Simulation summary

Within revPBE, orthorhombic palladium disulfide (remark: it relaxed far from the starting structure) is found to have a unit cell volume (12 atoms) of 417.1 Å³.
Dy3CuGeS7 (space group P63, #173) was studied in r2SCAN, where its unit cell volume equals 487.4 Å³, its number of formula units Z equals 2 and its volume per atom equals 20.31 Å³.
Sc3GaAl3P7 (space group R3m, #160) was studied in HSE06, where its unit cell volume (hexagonal axes, Z = 3) equals 953.0 Å³.
Ti2N2S (space group Cmc21, #36) was studied in PBEsol, where its unit cell volume equals 352.9 Å³ and its number of formula units Z equals 4.
Within PET-OMAD-S (machine-learned potential), InAl3BAs5 (space group R3m) is found to have a unit cell volume (hexagonal axes, 30 atoms) of 661.8 Å³ and a volume per atom of 22.06 Å³.
Cs2CaTe2 (space group Ibam) was studied in HSE06, where its unit cell volume equals 1018 Å³, its number of formula units Z equals 4 and its volume per atom equals 50.92 Å³.
Within r2SCAN, YCo3H2 (space group R-3m, #166) is found to have a unit cell volume (hexagonal axes) of 580.5 Å³, a number of atoms in the cell of 54 and a volume per atom of 10.75 Å³.
L12 Pt3Ag (space group Pm-3m) was studied in PET-OMat-S (machine-learned potential), where its unit cell volume equals 63.92 Å³ and its number of atoms in the cell equals 4.
Within r2SCAN, delafossite silver nickelate (space group R-3m, #166) is found to have a unit cell volume (hexagonal axes) of 135.7 Å³ and a number of atoms in the cell of 12.
SrCa2MgPb2 (space group Pmn21, #31) was studied in PBE, where its unit cell volume equals 414.7 Å³ and its number of atoms in the cell equals 12.
rock-salt lead telluride (space group Fm-3m, #225) was studied in r2SCAN+rVV10, where its unit cell volume equals 274.3 Å³ and its number of atoms in the cell equals 8.
Within HSE06, ZrSi2C3 (space group Imm2, #44) is found to have a unit cell volume of 144.8 Å³, a number of atoms in the cell of 12 and a volume per atom of 12.07 Å³.
Tl4CdHgSi2Te8 (space group P-42m, #111) was studied in PET-OMat-S (machine-learned potential), where its unit cell volume equals 534.9 Å³ and its number of formula units Z equals 1.
Zr3Cu3AuPb2 (space group P-62m, #189) was studied in PBEsol, where its unit cell volume equals 166.8 Å³, its number of atoms in the cell equals 9 and its volume per atom equals 18.54 Å³.
Within WC, Pd2Ga3 (space group P-3m1, #164) is found to have a unit cell volume of 80.89 Å³, a number of formula units Z of 1 and a volume per atom of 16.18 Å³.
Within PBEsol, NaSe (space group P63/mmc) is found to have a unit cell volume (8 atoms) of 198.1 Å³.
CdZnO2 (space group R3m, #160) was studied in PBE, where its unit cell volume (hexagonal axes, 12 atoms) equals 174.4 Å³ and its volume per atom equals 14.54 Å³.
Within PET-OMat-S (machine-learned potential), Ni10Au2InCo3 (space group Pmmm, #47) is found to have a unit cell volume of 197.7 Å³, a number of formula units Z of 1 and a volume per atom of 12.35 Å³.
Within r2SCAN+SOC, Au2AgSn4 (space group R-3m, #166) is found to have a unit cell volume (hexagonal axes, Z = 3) of 500.9 Å³.
Mn5Ge (space group P-62m, #189) was studied in r2SCAN+rVV10, where its unit cell volume equals 64.79 Å³ and its number of formula units Z equals 1.
Within HSE06, Ni2AuIn (space group P4/mmm, #123) is found to have a unit cell volume of 57.51 Å³ and a number of atoms in the cell of 4.
Within PBE, Mo (space group Im-3m) is found to have a unit cell volume of 31.65 Å³ and a number of atoms in the cell of 2.
Within r2SCAN+rVV10, dolerophanite (copper oxysulfate) is found to have a unit cell volume (32 atoms) of 373.4 Å³.
Within r2SCAN, Ta4WRh (space group P4/mmm) is found to have a unit cell volume (6 atoms) of 101.3 Å³.
Within PET-OMAD-S (machine-learned potential), BaPbSe2 (space group P4/mmm, #123) is found to have a unit cell volume of 128.2 Å³ and a number of atoms in the cell of 4.
Within r2SCAN+rVV10, BaSr2BN3 (space group P4/mmm, #123) is found to have a unit cell volume (7 atoms) of 131.7 Å³ and a volume per atom of 18.82 Å³.
Within r2SCAN+rVV10, Rb2TiTaTe6 (space group P2/c, #13) is found to have a unit cell volume of 669.6 Å³ and a number of atoms in the cell of 20.
Within r2SCAN+rVV10, SrAlSiN3 (space group Cc, #9) is found to have a unit cell volume (Z = 4) of 291.6 Å³.
Y4SeS2 (space group R-3m, #166) was studied in PET-OMAD-S (machine-learned potential), where its unit cell volume (hexagonal axes, 21 atoms) equals 485.7 Å³.
Within PBE, Mg3SSe2 (space group Imm2, #44) is found to have a unit cell volume of 306.5 Å³ and a number of formula units Z of 2.
B1 quicklime was studied in LDA, where its unit cell volume (8 atoms) equals 104.3 Å³ and its volume per atom equals 13.04 Å³.
Within LDA, γ-Si3N4 (space group Fd-3m) is found to have a unit cell volume of 455.0 Å³ and a number of atoms in the cell of 56.